Within r²SCAN+rVV10, Sc3ZrCu2 (space group Fd-3m) is found to have a mass per unit volume of 5.08 g/cc, an energy above the lowest-energy combination of other phases of 17 meV atom⁻¹, a cohesive energy per atom of 4.65 eV atom⁻¹ and a Fermi-level density of states of 0.51 per eV per atom. PbGe (space group Pmm2) was studied in r2SCAN, where its mass per unit volume equals 7.273 g/cc, its avg. NN distance rNN equals 2.694 Å, its lattice constant a equals 4.367 Å, its b-axis length equals 4.498 Å, its cell parameter along the c axis equals 13.01 Å and its ⟨dNN⟩ (Pb site, 4-fold coordination) equals 2.808 Å. Within r²SCAN+rVV10, non-crystalline 28.2Ta2O5·41HfO2·30.8SrO (remark: a learned potential made the glass) is found to have a mass density ρm of 7.546 g/cc, an E-modulus of 93.3 GPa, a ⟨CN_cation⟩ of 6.25, a mean bond distance of 2.184 Å and a ΔE_form of -3.35 eV atom⁻¹. CuMgV2O6 (space group P1) was studied in r²SCAN+U, where its mass per unit volume equals 4.76 g/cc and its energy above the lowest-energy combination of other phases equals 40 meV atom⁻¹. LiCe3S6 (space group Cmc2_1) was studied in r²SCAN+rVV10, where its mass per unit volume equals 4.38 g/cc, its energy above the lowest-energy combination of other phases equals 40 meV atom⁻¹ and its cohesive energy per atom equals 5.36 eV atom⁻¹. Hf3Ta2Ge3 (space group P63/mcm) was studied in r2SCAN, where its mass per unit volume equals 12.86 g/cc, its energy above the lowest-energy combination of other phases equals 15 meV atom⁻¹, its cohesive energy per atom equals 6.49 eV atom⁻¹ and its Fermi-level density of states equals 0.51 per eV per atom. Gd3NiSi2 (space group Pnma) was studied in r2SCAN, where its mass per unit volume equals 7.25 g/cc, its energy above the lowest-energy combination of other phases equals -29 meV atom⁻¹, its cohesive energy per atom equals 5.10 eV atom⁻¹ and its Fermi-level density of states equals 0.45 per eV per atom. In the lab, Gd3NiSi2 (Pnma) shows a density of 7.27 g/cm³ (X-ray density, X-ray diffraction). CsCl-type AgSc (-0.5% biaxial strain in the (001) plane) was studied in PBEsol, where its mass per unit volume equals 6.568 g/cc, its avg. NN distance rNN equals 2.928 Å, its shortest Ag–X distance (X in the first shell) equals 2.928 Å, its distance from Ag to its farthest first-shell neighbor equals 2.928 Å and its strain perpendicular to the (001) plane equals 0.820 %. Within r²SCAN+rVV10, Ga5As5H5IBr4 (space group Cm) is found to have a mass per unit volume of 4.25 g/cc, an energy above the lowest-energy combination of other phases of 29 meV atom⁻¹ and a cohesive energy per atom of 2.87 eV atom⁻¹. Within r2SCAN, Ba2O(O2) (space group Pbcn) is found to have a mass per unit volume of 5.66 g/cc, an energy above the lowest-energy combination of other phases of 74 meV atom⁻¹ and a cohesive energy per atom of 4.80 eV atom⁻¹. Within r2SCAN, Ce2SnO2 (space group I4/mmm) is found to have a mass per unit volume of 6.66 g/cc. Cr2Au2C (space group P-3m1) was studied in r2SCAN, where its mass per unit volume equals 12.33 g/cc, its cohesive energy per atom equals 4.32 eV atom⁻¹ and its Fermi-level density of states equals 0.312 per eV per atom. Zr8Co2CuNi (space group P422) was studied in r2SCAN, where its mass per unit volume equals 7.298 g/cc, its avg. NN distance rNN equals 2.701 Å, its lattice constant a equals 6.442 Å, its cell parameter along the c axis equals 5.317 Å and its ⟨dNN⟩ (Cu site, 10-fold coordination) equals 2.748 Å. Within r²SCAN+rVV10, TeO2F2 (space group P4/mmm) (remark: elastically unstable) is found to have a mass per unit volume of 3.66 g/cc. Li5Ti8O16 (space group P1) was studied in r2SCAN, where its mass per unit volume equals 4.00 g/cc, its energy above the lowest-energy combination of other phases equals 10 meV atom⁻¹, its cohesive energy per atom equals 6.16 eV atom⁻¹ and its Fermi-level density of states equals 0.11 per eV per atom. Within r2SCAN, tin sesquiselenide (space group P-3m1) is found to have a mass per unit volume of 5.85 g/cc, an energy above the lowest-energy combination of other phases of 30 meV atom⁻¹, a cohesive energy per atom of 3.23 eV atom⁻¹ and a Fermi-level density of states of 0.32 per eV per atom. CuHfVO5 (space group P-1) was studied in r2SCAN, where its mass per unit volume equals 7.00 g/cc, its energy above the lowest-energy combination of other phases equals 72 meV atom⁻¹ and its cohesive energy per atom equals 6.20 eV atom⁻¹. Within r²SCAN+rVV10, CoSn3F3 (space group R3m) is found to have a mass per unit volume of 6.49 g/cc, an energy above the lowest-energy combination of other phases of 11 meV atom⁻¹ and a cohesive energy per atom of 4.10 eV atom⁻¹. Within r2SCAN, Zr2O (space group P-3m1) is found to have a mass per unit volume of 6.82 g/cc, a cohesive energy per atom of 6.64 eV atom⁻¹ and a Fermi-level density of states of 0.28 per eV per atom. Pu2O2Te (space group I4/mmm) was studied in r2SCAN, where its mass per unit volume equals 10.58 g/cc, its energy above the lowest-energy combination of other phases equals -72 meV atom⁻¹, its cohesive energy per atom equals 5.81 eV atom⁻¹ and its Fermi-level density of states equals 0.46 per eV per atom. Within r²SCAN+rVV10, WTeO6 (space group R-3) is found to have a mass per unit volume of 7.13 g/cc, an energy above the lowest-energy combination of other phases of 20 meV atom⁻¹ and a cohesive energy per atom of 5.15 eV atom⁻¹. Within r²SCAN+rVV10, CsPrF4 (space group Pnma) is found to have a mass per unit volume of 5.59 g/cc and an energy above the lowest-energy combination of other phases of -19 meV atom⁻¹. Within r2SCAN, Cr2O3F (space group Pmn2_1) is found to have a mass per unit volume of 4.77 g/cc, an energy above the lowest-energy combination of other phases of 18 meV atom⁻¹ and a cohesive energy per atom of 5.17 eV atom⁻¹. cadmium tetraiodomercurate(II) (space group P2/m) was studied in r2SCAN, where its mass per unit volume equals 5.91 g/cc, its energy above the lowest-energy combination of other phases equals 32 meV atom⁻¹ and its cohesive energy per atom equals 1.61 eV atom⁻¹.